Calculated properties

formula	space group	system	theory	remark	result
NaLi2AgSr2S4	Cm	-	PBEsol	-	electron band mass 0.26 m₀
Ba2 N2 Pt1 Rh1	No. 47	-	r2SCAN	-	absorption cross section per unit volume of a small sphere in water from 400 to 700 nm 28 μm²/μm³; absorption cross section per unit volume of a small sphere in water from 700 to 1350 nm 7.5 μm²/μm³
Cu2 O7 P2	No. 43	-	HSE06	-	calculated bandgap energy 4.11 eV
Cl2 Ni5 O12 Te4	No. 15	-	r²SCAN+U+rVV10 shifted to the HSE06 gap	-	direct absorption onset at α = 1 μm⁻¹ 4.56 eV; calculated optical absorption onset relative to Eg 0.29 eV; direct absorption onset at α = 10 μm⁻¹ 4.87 eV; direct contribution to the absorption coefficient at 589 nm 0.00 per μm; ideal solar cell efficiency η (thickness L = 0.5 μm, direct absorption) 0.0 %
Al1 Ge1 La1 O5	No. 15	-	r²SCAN shifted to the HSE06 gap	-	n (λ = 589 nm, E at 21° to a) 1.85; n(589 nm) at 42° from c 1.90; refractive index along the b axis at 589 nm 1.93
As2 Ca1 Pd5	No. 71	(100)-oriented surface	r2SCAN	-	workfunction 4.35 eV
Cr1 Fe1 Zr1	No. 38	-	r2SCAN	-	magnetization M 0.28 μ_B/atom
Cr1 F6 Zn2	No. 14	-	HSE06	-	electronic dielectric constant 2.28; optical refractive index 1.51; birefringence Δn 0.055; below-bandgap Fresnel reflectance 0.041; clamped-ion polarisability 8.06 Å³ per formula unit
Cr1 K1 O8 S2	No. 147	-	r²SCAN+U	-	m*_DOS (electrons) 29 m₀; CB effective density of states at 300 K 4e+21 cm^-3; splitting between the lowest CB and the next like-spin CB 0.00 eV; separation between the spin-up and spin-down conduction band minima 0.78 eV; effective mass (holes) 12 m₀; hole DOS mass mdh 12 m₀
TbWB4	Pbam	-	r²SCAN shifted to the HSE06 gap	-	refractive index n along [100] at λ = 589 nm 3.56; refractive index along the b axis at 589 nm 4.07; index of refraction for c-polarized light (589 nm) 3.72
Mg2 Mn1 O6 V1	No. 1	-	r²SCAN+U	-	K/G 1.79; longitudinal elastic wave velocity (vl) 7.98 km s⁻¹; shear sound velocity 4.52 km s⁻¹; mean acoustic wave velocity 5.02 km s⁻¹; Debye temp. 695 K; minimum phonon thermal conductivity 2.0 W/m·K
germanium-antimony-selenium glass (14 at.% Ge, 22 at.% Sb and 64 at.% Se)	-	-	r²SCAN+rVV10	a learned potential made the glass; this method failed its lab check; its conductivities tend to be low	Allen–Feldman κ at 100 K 0.131 W/m·K; Allen–Feldman κ at 150 K 0.139 W/m·K; Allen–Feldman κ at 200 K 0.142 W/m·K; Allen–Feldman κ at 250 K 0.144 W/m·K; Allen–Feldman κ at 400 K 0.146 W/m·K; Allen–Feldman κ at 500 K 0.146 W/m·K
C1 Cr1 N1 Nb1	No. 123	neutral Cr-on-Nb antisite defect (Cr_Nb), simulation box of 32 atoms	PBEsol	-	density of states N(E) averaged over approximately EF ± 0.4 eV 0.410 states/eV per atom; spin polarisation of the electronic states near the Fermi level 3.11 %; total magnetic moment per cell 1.462 μB; maximum site-projected spin moment 2.160 μB
Hg1 Po1 Se2	No. 12	ultrathin sheet, 1-layer slab	HSE06+D3	-	energy of cleavage 0.36 J/m2
Mg1 O7 Si2 Sn1	No. 5	-	PBEsol0	-	calculated maximum gap around the Fermi energy 6.151 eV; calculated E_gap (HOMO-LUMO) 6.151 eV
Cu1 Mn1 Se4 Zn2	No. 121	-	HSE06	-	calculated bandgap Eg for a single spin orientation 3.10 eV